| compound | symmetry | functional | volume of the unit cell [Å³] | number of atoms in the cell |
|---|---|---|---|---|
| pyrite-type PtSb2 | Pa-3 | mBEEF | 265.8 | 12 |